[r2SCAN+U] CaScPu2O8 [P2, monoclinic]: distance to the convex hull = 106 meV per atom, density = 7.07 g/cm^3
[rVV10] Hf2Pt3S7Se3 [Cm, monoclinic], ultrathin sheet, 2 layers (remark: doubtful): surface electron affinity = 5.00 eV
[r2SCAN+SOC] HfPt2Zn [P4/mmm, tetragonal] (remark: doubtful): average Fermi velocity = 4.522 10⁵ m/s
[HSE06+D3(BJ)] HRhO2 [Pmn2_1, orthorhombic] (remark: without LO-TO splitting): highest-frequency Γ mode without LO–TO splitting = 3758 1/cm